DFT results

With HSE06 with spin–orbit coupling, we obtain for p-type carriers in ordered Ba0.5Ca0.5As in #187 a Seebeck coefficient at 600 K and a carrier concentration of 1e+18 cm⁻³ of 234 uV/K, a Seebeck coefficient at 600 K and a carrier concentration of 1e+19 cm⁻³ of 336 uV/K, a Seebeck coefficient at 600 K and a carrier concentration of 1e+20 cm⁻³ of 168 uV/K and a Seebeck coefficient at 600 K and a carrier concentration of 1e+21 cm⁻³ of 73 uV/K.

Calculations on Rh3Zn in #123 with GGA-PBEsol yield an intrinsic resistivity at 300 K of 10.5 μΩ cm.

Calculations on Ca3GaP3 in #64 with r²SCAN yield an isochoric specific heat capacity (298 K) of 0.568 J/(g K).

With LAK, we obtain for HfZrRh2As2 in #160 an electron effective mass of 0.37 m_e.

Calculations on electrons in La2ZnO4 in Pnma with HSE06 with spin–orbit coupling yield a (S²σ/τ)_max at T = 300 K of 3.0 ×10¹⁰ W/(m K² s) and a (S²σ/τ)_max at T = 900 K of 13 ×10¹⁰ W/(m K² s).

With r²SCAN+U, we obtain for Nd3Fe5O12 garnet (remark: 4f levels left out) a theoretical smallest valence-to-conduction band separation at the same k-point of 2.32 eV.

With r²SCAN, we obtain for RbNa2InF6 in #146 an energy above hull (E_hull) of 51 meV/atom, a cohesive energy per atom of 3.99 eV/atom and a theoretical density of 3.76 g/cm3.

Calculations on Fm-3m Au(111) on Pnma BaBr2(100) with r²SCAN+rVV10 with HSE06 band edges (remark: this method failed a lab check: a barrier's change between two metals on one substrate) yield an E_c − E_F at the interface of 2.56 eV and an E_F − E_v at the interface of 2.63 eV.

Calculations on MnAl2I6Br2 in #12 with r²SCAN+U+rVV10 yield a V_zz at the Mn nucleus of 1.71 ×10²¹ V/m², a Mn quadrupolar asymmetry parameter η_Q of 0.01, a Mn quadrupolar coupling magnitude of 13.7 MHz, a highest nuclear quadrupole resonance frequency of manganese of 4.10 MHz, a V_zz at the Al nucleus of -1.37 ×10²¹ V/m² and an Al quadrupolar asymmetry parameter η_Q of 0.26.

Calculations on Ca2MgPd2 in Immm with GGA-PBEsol yield a theoretical density of 4.779 g/cm3, an avg. NN distance r_NN of 2.813 Å, a lattice parameter a of 4.304 Å, a lattice parameter b of 5.828 Å, a c lattice constant of 8.790 Å and a mean distance between the palladium site and the 3 closest atoms of 2.679 Å.

With r²SCAN, we obtain for Sr2ZrTiO6 in #87 (remark: has imaginary modes) a most negative phonon frequency of -31 1/cm and a highest lattice vibrational frequency of 820 1/cm.

Calculations on InAl2AsBi2 in P3m1 (on the lattice of InAl2AsSb2) with HSE yield a lowest q = 0 optical phonon frequency ν_opt (minus sign if imaginary) of 23.05 1/cm.

With HISS, we obtain for Ag2IrCl6 in #148 a near-Fermi-level density of states (DOS, window half-width ≈ 0.2 eV) of 0.535 states/eV per atom.

Calculations on LuTiO3 perovskite(100) surface (terminated by 2 O, with Lu beneath, from the bulk band edges) with HSE yield a surface EA of 1.62 eV.

Calculations on Sc4IrAu3 in #123 with r²SCAN yield an enthalpy of formation of -0.91 eV/atom.

Calculations on Ba2(PO4)I in P21/c with r²SCAN yield an energy above hull (E_hull) of 0.0 meV/atom, a cohesive energy per atom of 5.49 eV/atom, a theoretical density of 4.55 g/cm3 and a formation energy per atom including spin-orbit coupling of -2.978 eV/atom.

With HSE, we obtain for hafnium(IV) sulfide in #141 a theoretical widest gap in the density of states around E_F of 1.265 eV and a theoretical ε(lowest unoccupied) − ε(highest occupied) of 1.265 eV. Experiment gives HfS2 (P-3m1) a band gap of 1.96 eV (indirect).

With r²SCAN+rVV10, we obtain for C12H8F2OS in #2 a mean net atomic charge of C from Bader analysis of -0.03 e, a mean net atomic charge of H from Bader analysis of 0.09 e, a mean net atomic charge of O from Bader analysis of -1.31 e, a mean net atomic charge of S from Bader analysis of 2.30 e and a mean net atomic charge of F from Bader analysis of -0.67 e.

Calculations on SrRuSbO6 in P312 (at 600 K) with r²SCAN yield a lattice thermal conductivity (κ_l) along [100] of 4.8 W/m·K, a lattice thermal conductivity along the b axis of 4.8 W/m·K and a κ_lat (c axis) of 2.1 W/m·K.

Calculations on Na3UNp2N6 in #12 with r²SCAN yield a V/N of 14.9 Å3/atom.

With HSE, we obtain for KSrVF6 in #163 a largest unsigned sphere-projected magnetic moment among vanadium sites of 1.55 μB.

With r²SCAN+U, we obtain for Ba3V2O7 in #139 a slope of E_g versus pressure of -26.0 meV/GPa, a theoretical change in band gap per unit volumetric strain of 3.01 eV, a theoretical derivative of the smallest direct gap with respect to ln V of 2.50 eV, a d ln μ/d ln V of the magnetic moment μ of 0.52 and a hydrostatic bulk modulus of 116 GPa.

With HSE, we obtain for TiNiSi in #189 a theoretical bandgap energy of 0.00 eV.

Calculations on SrAg8Zn4 in I4/mmm with r²SCAN yield a mean net atomic charge of Sr from Bader analysis of 1.41 e, a mean net atomic charge of Ag from Bader analysis of -0.25 e and a mean net atomic charge of Zn from Bader analysis of 0.14 e.

With r²SCAN+rVV10, we obtain for Ag3SnCl7 in #8 an energy above hull (E_hull) of 57 meV/atom, a cohesive energy per atom of 2.88 eV/atom, a theoretical density of 4.36 g/cm3 and a formation energy per atom including spin-orbit coupling of -0.866 eV/atom.

With r²SCAN, we obtain for Ca3Mg2Cu7 in R-3m a bulk resistivity times mean free path along the axis where the product is largest of 15.6 ×10⁻¹⁶ Ω m².

With HSE, we obtain for Li2CdSiO4(110) surface in #31 (Cd-terminated, with O beneath, from the bulk band edges) a surface EA of 1.97 eV.

Calculations on La2MnPt4Ga3 in #115 with r²SCAN yield a DOS at E_F with SOC of 0.63 per eV per atom.

Calculations on Nb6PtAg in #200 with r²SCAN yield a V_zz at the Nb nucleus of 8.25 ×10²¹ V/m², a Nb quadrupolar asymmetry parameter η_Q of 0.45, a Nb quadrupolar coupling magnitude of 63.8 MHz, a highest nuclear quadrupole resonance frequency of niobium of 10.5 MHz, a V_zz at the Pt nucleus of 0.00 ×10²¹ V/m² and a V_zz at the Ag nucleus of 0.00 ×10²¹ V/m².

With HSE, we obtain for an antimony-for-tin substitution in NbNiSn in #194 (1 in 12) a near-Fermi-level density of states (DOS, window half-width ≈ 0.4 eV) of 0.498 states/eV per atom.

Calculations on Sr2HfIrO6 in #225 with r²SCAN yield an unscreened Drude plasma energy of 2.14 eV, a lowest plasmon frequency of 1.05 eV, a width Δ(ħω) of the transparency band above the plasmon of 2.17 eV, a solar absorptance α_s (opaque) of 80 %, a light transmittance τ_v of a 10 nm layer of 96 % and a mean imaginary part of the interband dielectric function from 800 to 2500 nm of 0.20.

With HSE, we obtain for C9H20Cl4N4O2Si in #4 a theoretical bandgap energy of 5.09 eV.